First-principles data

orthorhombic VMg<sub>2</sub>N<sub>3</sub> in Cmc2<sub>1</sub>, #36, vanadium vacancy (Vac<sub>V</sub>)
functional: HSE
remark: further charges may be stable
(3+/+) level relative to the valence band maximum: 0.69 eV
(3+/+) level's depth below the conduction band minimum: 2.36 eV
(+/0) level relative to the valence band maximum: 2.16 eV
(+/0) level's depth below the conduction band minimum: 0.89 eV
(0/-) level relative to the valence band maximum: 2.87 eV
(0/-) level's depth below the conduction band minimum: 0.19 eV

YCo3O6 in C2/m, interstitial H
functional: r²SCAN with HSE06 band edges
(+/0) level relative to the valence band maximum: 2.48 eV
(+/0) level's depth below the conduction band minimum: 1.69 eV

wurtzite AlN, C-H pair (C<sub>N</sub>–H<sub>i</sub>)
functional: PBE0
remark: C_N–H_i(+4) may not be converged
(4+/+) level relative to the valence band maximum: 0.54 eV

Mg2HgCdSe4 in I-42m, In on Cd's site
functional: DD-RSH-CAM
(+/0) level relative to the valence band maximum: 2.56 eV
(+/0) level's depth below the conduction band minimum: 0.02 eV

hexagonal Ba<sub>2</sub>Li<sub>2</sub>SbAs in P-6m2, #187, K substitutional on Ba (K<sub>Ba</sub>)
functional: r²SCAN+rVV10 with HSE06 band edges
(0/-) level relative to the valence band maximum: 0.01 eV
(0/-) level's depth below the conduction band minimum: 1.33 eV

chalcopyrite ZnSiSb<sub>2</sub>, Fe substitutional on Zn (Fe<sub>Zn</sub>)
functional: HSE
(0/-) level relative to the valence band maximum: 0.80 eV
(0/-) level's depth below the conduction band minimum: 0.37 eV

SiS2 in P21/c, Al on Si's site
functional: r²SCAN+rVV10 with HSE06 band edges
remark: further charges may be stable
(0/-) level relative to the valence band maximum: 1.16 eV
(0/-) level's depth below the conduction band minimum: 2.92 eV

trigonal Sc<sub>2</sub>CF<sub>2</sub> in P-3m1, #164, C self-interstitial (C<sub>i</sub>)
functional: r²SCAN+rVV10 with HSE06 band edges
(4+/3+) level relative to the valence band maximum: 0.42 eV
(4+/3+) level's depth below the conduction band minimum: 1.44 eV
(3+/2+) level relative to the valence band maximum: 0.64 eV
(3+/2+) level's depth below the conduction band minimum: 1.21 eV
(2+/+) level relative to the valence band maximum: 0.81 eV
(2+/+) level's depth below the conduction band minimum: 1.05 eV

amorphous La2O3, interstitial O, mean over sites
functional: r²SCAN
remark: the same calculation in HSE06 failed its lab check; a learned potential made the glass
(+/0) level relative to the valence band maximum: 0.23 eV
(0/-) level relative to the valence band maximum: 1.03 eV
(-/2-) level relative to the valence band maximum: 0.44 eV
(0/2-) level relative to the valence band maximum: 0.73 eV

β-Mo<sub>2</sub>HfO<sub>8</sub>, O vacancy (V<sub>O</sub>), 8f site at (0.13, 0.46, 0.66)
functional: r²SCAN with HSE06 band edges
remark: further charges may be stable
(2+/+) level relative to the valence band maximum: 2.43 eV
(2+/+) level's depth below the conduction band minimum: 1.95 eV

CdZnTe2 in P3m1, In on Cd's site
functional: HSE
(+/0) level relative to the valence band maximum: 1.67 eV
(+/0) level's depth below the conduction band minimum: 0.02 eV

B3 BeSe, Se vacancy (V<sub>Se</sub>)
functional: r²SCAN with HSE06 band edges
(2+/+) level relative to the valence band maximum: 1.70 eV
(2+/+) level's depth below the conduction band minimum: 1.79 eV
(+/0) level relative to the valence band maximum: 1.87 eV
(+/0) level's depth below the conduction band minimum: 1.62 eV

nowackiite (Zn<sub>3</sub>Cu<sub>6</sub>As<sub>4</sub>S<sub>12</sub>), N substitutional on S (N<sub>S</sub>), Wyckoff 9b, (x, y, z) = (0.11, 0.36, 0.74)
functional: DD-RSH-CAM
(0/-) level relative to the valence band maximum: 0.69 eV
(0/-) level's depth below the conduction band minimum: 1.26 eV

hexagonal Al<sub>5</sub>C<sub>3</sub>N in P6<sub>3</sub>/mmc, #194, interstitial H atom (H<sub>i</sub>)
functional: DD-RSH-CAM
(+/-) level relative to the valence band maximum: 1.95 eV
(+/-) level's depth below the conduction band minimum: 0.62 eV

Mg2GeS4 in Pnma, Li on Mg's site, site 4c at 0.23 0.25 0.5
functional: HSE
(+/-) level relative to the valence band maximum: 0.76 eV
(+/-) level's depth below the conduction band minimum: 2.74 eV

tetragonal K<sub>2</sub>Rb<sub>2</sub>OI<sub>2</sub> in I4/mmm, #139, O vacancy (V<sub>O</sub>)
functional: HSE
remark: further charges may be stable
(2+/+) level relative to the valence band maximum: 0.53 eV
(2+/+) level's depth below the conduction band minimum: 1.91 eV
(+/0) level relative to the valence band maximum: 2.07 eV
(+/0) level's depth below the conduction band minimum: 0.37 eV

Pb2NbO2(SeO3)2Cl in P21, N on O's site, site 2a at 0.44 0.22 0.37
functional: r²SCAN with HSE06 band edges
remark: further charges may be stable
(3+/0) level relative to the valence band maximum: 1.36 eV
(3+/0) level's depth below the conduction band minimum: 2.23 eV
(0/-) level relative to the valence band maximum: 1.41 eV
(0/-) level's depth below the conduction band minimum: 2.19 eV

3C-SiC in F-43m, B on Si's site
functional: r²SCAN with HSE06 band edges
(0/-) level relative to the valence band maximum: 0.18 eV
(0/-) level's depth below the conduction band minimum: 2.05 eV
observed: SiC (3C, F-43m): defect level above the valence band 735 meV (for B, acceptor, cubic site, photoluminescence), defect level above the valence band 0.7 eV (for B, acceptor)

monoclinic HfO<sub>2</sub>, In-Nb pair (In<sub>Hf</sub>–Nb<sub>Hf</sub>)
functional: r²SCAN
(0/-) level relative to the valence band maximum: 3.39 eV
(-/2-) level relative to the valence band maximum: 4.04 eV

orthorhombic Cd<sub>4</sub>Te<sub>3</sub>S in Pmm2, #25, interstitial H atom (H<sub>i</sub>)
functional: r²SCAN+rVV10 with HSE06 band edges
(+/-) level relative to the valence band maximum: 1.11 eV
(+/-) level's depth below the conduction band minimum: 0.24 eV

monoclinic NbMg<sub>2</sub>N<sub>3</sub> in C2/c, #15, interstitial H atom (H<sub>i</sub>)
functional: r²SCAN with HSE06 band edges
(+/-) level relative to the valence band maximum: 1.94 eV
(+/-) level's depth below the conduction band minimum: 0.37 eV

monoclinic AlCa<sub>3</sub>N<sub>3</sub> in P2<sub>1</sub>/c, #14, Ca-on-Al antisite defect (Ca<sub>Al</sub>)
functional: r²SCAN with HSE06 band edges
remark: further charges may be stable
(3+/0) level relative to the valence band maximum: 0.42 eV
(3+/0) level's depth below the conduction band minimum: 3.22 eV
(0/-) level relative to the valence band maximum: 0.79 eV
(0/-) level's depth below the conduction band minimum: 2.85 eV

a-Ge<sub>33.33</sub>O<sub>66.67</sub>, Ga substitutional on Ge (Ga<sub>Ge</sub>), site average
functional: HSE
remark: this method failed its lab check; a learned potential made the glass; only 3 of 6 sites gave a value; often metastable; the carrier often lies away from the defect
(-/2-) level relative to the valence band maximum: 6.12 eV
(-/2-) level's depth below the conduction band minimum: -0.97 eV

BaSbO2Cl in Cmcm, Ba vacancy
functional: r²SCAN with HSE06 band edges
remark: further charges may be stable
(-/2-) level relative to the valence band maximum: 1.24 eV
(-/2-) level's depth below the conduction band minimum: 2.74 eV